Simulation summary

1. ZrRb$_{2}$Si$_{2}$O$_{7}$ [P2$_{1}$/m, no. 11]: DFT (r2SCAN) nearest neighbours (Si–O) 1.61 Å, nearest neighbours (Zr–O) 2.08 Å, nearest neighbours (Rb–O) 2.91 Å
2. Cs$_{2}$KMn$_{3}$F$_{12}$ (cesium potassium manganese fluoride) [C2/c, no. 15]: r²SCAN+U energy above hull 0.0 meV/atom, density 3.87 g/cm³